Calculated properties

| Formula | Space group | Functional | Result |
|---|---|---|---|
| Ba5N4 | Cmce | DFT-r2SCAN | unit cell volume 814.2 Å³; number of atoms in the cell 36 |
| SnMg4Se5 | Imm2 | PET-OMat-S (machine-learned potential) | unit cell volume (20 atoms) 580.5 Å³ |
| SrTiO3 | R3c | r2SCAN+D3(BJ) | unit cell volume (hexagonal axes, Z = 6) 354.8 Å³ |
| CdPtSb3 | I4mm | PBE+D3(BJ) | unit cell volume 228.3 Å³; number of formula units Z 2 |
| MoLiRbO4 | Cc | DFT-r2SCAN | unit cell volume 515.8 Å³; number of atoms in the cell 28; volume per atom 18.42 Å³ |
| Si5GeP8 | Pm | DFT-PBEsol | unit cell volume 278.0 Å³; number of formula units Z 1 |
| CdZn2PBr3 | Pm | r2SCAN+rVV10 | unit cell volume 188.9 Å³; number of atoms in the cell 7; volume per atom 26.99 Å³ |
| Tl3SbF6 | R3 | DFT-PBEsol | unit cell volume (hexagonal axes, 30 atoms) 590.8 Å³ |
| Nb2LiNaO6 | R3 | vdW-DF-C09 | unit cell volume (hexagonal axes) 341.6 Å³; number of formula units Z 3 |
| AlSr | R-3m | DFT (LDA) | unit cell volume (hexagonal axes, Z = 6) 412.9 Å³ |
| Al2Tl2Li3F11 | P1 | DFT-r2SCAN | unit cell volume (Z = 1) 235.1 Å³ |
| Zr3Pb4O10 | I4/mmm | DFT-PBEsol | unit cell volume 500.8 Å³; number of atoms in the cell 34 |
| GaBP2 | P3m1 | PET-OMAD-S (machine-learned potential) | unit cell volume (Z = 1) 62.05 Å³ |
| Al2Cd4AuIr | R3m | DFT-PBE | unit cell volume (hexagonal axes, Z = 3) 488.5 Å³ |
| PtIrMn6 | P-6m2 | DFT-PBE | unit cell volume 94.51 Å³; number of formula units Z 1 |
| Mn3Ba2Ge | Pmc21 | DFT-PBE | unit cell volume (Z = 2) 334.1 Å³ |